[r2SCAN meta-GGA] rhombohedral Y2PSe (space group R-3m) (remark: metallic, and in good metals electrons carry most of the heat): electronic thermal conductivity by Wiedemann Franz at 300 K = 41 W/(m K), bulk over shear modulus = 1.50, longitudinal sound speed = 5.63 km/s, transverse sound speed = 3.34 km/s, mean sound speed = 3.70 km/s, Debye temperature = 385 K, minimum lattice thermal conductivity = 0.84 W/(m K)
[r2SCAN meta-GGA] tetragonal Pd9ZrLa2 (space group P4/mmm) (remark: metallic, and in good metals electrons carry most of the heat): electronic thermal conductivity by Wiedemann Franz at 300 K = 73 W/(m K), bulk over shear modulus = 2.37, longitudinal sound speed = 4.50 km/s, transverse sound speed = 2.34 km/s, mean sound speed = 2.62 km/s, Debye temperature = 300 K, minimum lattice thermal conductivity = 0.75 W/(m K)
[r2SCAN meta-GGA] orthorhombic GaNbSi (space group Cmcm) (remark: metallic, and in good metals electrons carry most of the heat): electronic thermal conductivity by Wiedemann Franz at 300 K (PBEsol) = 45 W/(m K), bulk over shear modulus = 1.41, longitudinal sound speed = 6.73 km/s, transverse sound speed = 4.06 km/s, mean sound speed = 4.49 km/s, Debye temperature = 537 K, minimum lattice thermal conductivity = 1.3 W/(m K)
[r²SCAN+rVV10] Sr2PdAl (space group R3m) (remark: metallic, and in good metals electrons carry most of the heat): electronic thermal conductivity by Wiedemann Franz at 300 K (r2SCAN) = 26 W/(m K), bulk over shear modulus = 3.02, longitudinal sound speed = 3.02 km/s, transverse sound speed = 1.45 km/s, mean sound speed = 1.63 km/s, Debye temperature = 150 K, minimum lattice thermal conductivity = 0.32 W/(m K)